When Al2InNaBr8 [P-3m1, trigonal] is calculated with HSE06, the calculated least direct gap is 4.67 eV and the calculated band gap with spin-orbit coupling is 4.22 eV. When CaCrO4(101) covered by SrO(100) is calculated with r²SCAN+rVV10, the work of separation is 0.835 J/m², the shortest distance across is 2.23 Å and the interface dipole is -0.204 eV. We ran r2SCAN on LiBa4CuO10C2 [I-42m, tetragonal] and found that its formation energy is -2.32 eV per atom. When TaSi3C4 [Amm2, orthorhombic] (at 6 GPa) is calculated with LDA, the density of states within about 0.2 eV of the Fermi level is 0.261 states/eV per atom. When a Ta-site vacancy (V(Ta)) in aluminum tantalate (AlTaO4) [I41md, tetragonal] is calculated with r²SCAN with HSE06 band edges (remark: further charges may be stable), the transition level above valence band (0/-1) is 1.28 eV, the transition level below conduction band (0/-1) is 3.00 eV, the transition level above valence band (-1/-2) is 1.56 eV and the transition level below conduction band (-1/-2) is 2.72 eV. When PtSnS4 [P2/m] is calculated with r²SCAN + spin-orbit coupling (remark: The undoped crystal's own electrons and holes change the coefficient by 10 μV/K or more up to 10¹⁸ per cm³ at 900 K, and the second set's often at heavier doping and lower temperature too. Those values hang on the gap, and on giving electrons and holes the same relaxation time. r2SCAN usually makes a gap too narrow. HSE06 gives these bands a gap of 1.82 eV), the undoped Seebeck coefficient with scattering by density of states (600 K) is -221 μV/K and the undoped Seebeck coefficient with scattering by density of states (900 K) is -94 μV/K. When Al2CuCo3Hf2 [P3m1, trigonal] is calculated with r2SCAN, the states at Fermi level with spin-orbit coupling is 0.53 per eV per atom and the cohesive energy with spin-orbit coupling is 5.01 eV/atom. When YKRb2F6 [P21/c, monoclinic] is calculated with r2SCAN, the calculated widest gap near the Fermi level is 7.384 eV and the calculated gap between filled and empty levels is 7.384 eV. When CaGeB2O6 [C2/c, monoclinic] is calculated with r2SCAN, the bulk over shear modulus is 2.06, the longitudinal sound speed is 7.75 km/s, the transverse sound speed is 4.21 km/s, the mean sound speed is 4.70 km/s, the Debye temperature is 646 K and the minimum lattice thermal conductivity is 1.9 W/(m K). We ran r²SCAN+rVV10 on Au5SbS4 [Pbcm, orthorhombic] and found that its formation energy is -0.08 eV per atom. When TlTeO4 (10-11) [R-3m, rhombohedral] is calculated with r²SCAN+rVV10, the surface energy is 0.31 J/m². When Im-3m W(110) on Immm Sr2PdO3(001) is calculated with r²SCAN+rVV10, the shortest distance across is 1.95 Å and the interface dipole is 2.78 eV. When AlGa4Ca5 [P4/mmm, tetragonal] is calculated with r2SCAN, the permittivity at 633 nm (ε1) is -11 and the permittivity at 633 nm (ε2) is 14. We ran r2SCAN on Al2IrSc [Cmcm, orthorhombic] and found that its reflectance (450 nm) is 45 %, its reflectance (550 nm) is 53 %, its reflectance (633 nm) is 56 % and its reflectance (650 nm) is 57 %. We ran WC on La3P2S (11-20) [P-3m1, trigonal] (8.4 Å film) and found that its work function is 2.51 eV. We ran HSE06 on a random alloy of CuAl0.125Ga0.875Te2 [I-42d] and found that its calculated band gap with spin-orbit coupling is 1.27 eV and its calculated gap bowing is 0.50 eV. When a Ca-site vacancy (V(Ca)) in Ti2Ca3O7 [Cmc21, orthorhombic] (site 8b at 0.19 0.24 0.08, in the growth that favours it most) is calculated with r²SCAN with HSE06 band edges, the formation energy with Fermi level at valence band top (charge +4) is 0.00 eV, the formation energy with Fermi level at valence band top (charge +3) is -0.01 eV, the formation energy with Fermi level at valence band top (charge +2) is 0.91 eV, the formation energy with Fermi level at valence band top (charge +1) is 2.03 eV and the formation energy with Fermi level at valence band top (charge -2) is 5.75 eV. We ran r2SCAN on InCu4La2Ge3 [P-4m2, tetragonal] and found that its calculated band gap is 0.00 eV. When t-hafnium oxide (+2.4% biaxial strain in the (100) plane) is calculated with rev-vdW-DF2, the energy relative to the unstrained cell is 9.878 meV/atom and the mean in-plane stress, positive in tension is 6.070 GPa. We ran r2SCAN on ZrBaN2 [P4/nmm, tetragonal] and found that its lowest optical phonon at the zone centre (negative if imaginary) is 78.06 cm⁻¹, its mean electronic relative permittivity is 6.764 and its long-wavelength refractive index (mean over directions) is 2.601. We ran HSE06 + spin-orbit coupling on GeSe [R-3m] and found that its undoped conductivity over relaxation time (a, 300 K) is 0.12 ×10¹⁸ per Ω m s, its undoped conductivity over relaxation time (a, 600 K) is 1.8 ×10¹⁸ per Ω m s, its undoped conductivity over relaxation time (a, 900 K) is 5.5 ×10¹⁸ per Ω m s, its undoped conductivity over relaxation time (c, 300 K) is 0.11 ×10¹⁸ per Ω m s, its undoped conductivity over relaxation time (c, 600 K) is 1.3 ×10¹⁸ per Ω m s and its undoped conductivity over relaxation time (c, 900 K) is 3.5 ×10¹⁸ per Ω m s. When SnTeSe [P-3m1, trigonal] (2 + 2 superlattice) is calculated with N12-SX, the calculated band gap is 0.00 eV. We ran r²SCAN+U on UKRb2F6 [P21/c, monoclinic] and found that its field gradient Vzz (Rb) is -3.04 ×10²¹ V/m², its field gradient's asymmetry (Rb) is 0.91, its quadrupole coupling size (Rb) is 9.81 MHz, its highest NQR line (Rb) is 5.54 MHz, its field gradient Vzz (K) is -0.90 ×10²¹ V/m² and its field gradient's asymmetry (K) is 0.10. When BaLiSb (10-10) [P63/mmc, hexagonal] (terminated by half a layer of Ba over LiSb, from the bulk band edges) is calculated with r²SCAN+rVV10, the surface electron affinity is 1.90 eV.